Calculated properties

Crystal, Symmetry, Functional, Result
CaBa₃O₈, "R3̄, no. 148", DFT-LDA, conventional cell volume (hexagonal axes) 579.3 Å³; number of atoms in the cell 36
MgIn₃O, "Pm3̄m, no. 221", BEEF-vdW, volume of the conventional unit cell 120.2 Å³; number of atoms in the cell 5; volume per atom 24.04 Å³
CsCuC2, P4/mmm, HSE06 hybrid DFT, cell volume 115.9 Å³; number of formula units Z 1
Y2AsP, P4/mmm, DFT-LDA, cell volume 89.21 Å³; number of formula units Z 1; volume per atom 22.30 Å³